Mn2CrTe6 (space group P-31m) was studied in r2SCAN+rVV10, where its elastic constant (C11) equals 73.2 GPa, its elastic constant (C12) equals 22.3 GPa, its elastic constant (C13) equals 26.8 GPa, its elastic constant (C33) equals 36.5 GPa, its elastic constant (C44) equals 10.8 GPa and its elastic constant (C15) equals 7.7 GPa.

Within r2SCAN, Zn2SnSiAs4 (space group I-4) is found to have an elastic constant (C11) of 106 GPa, an elastic constant (C12) of 49.2 GPa, an elastic constant (C13) of 51.1 GPa, an elastic constant (C33) of 106 GPa, an elastic constant (C44) of 53.3 GPa and an elastic constant (C66) of 51.9 GPa.

Within r2SCAN, SrIn5 (space group P6/mmm) is found to have an elastic constant (C11) of 61.1 GPa, an elastic constant (C12) of 43.3 GPa, an elastic constant (C13) of 21.5 GPa, an elastic constant (C33) of 49.5 GPa and an elastic constant (C44) of 17.1 GPa.

Within r2SCAN, CaZrRuO6 (space group P-31c) is found to have an elastic constant (C11) of 236 GPa, an elastic constant (C12) of 123 GPa, an elastic constant (C13) of 67.7 GPa, an elastic constant (C33) of 99.1 GPa, an elastic constant (C44) of 49.1 GPa and an elastic constant (C15) of 13.4 GPa.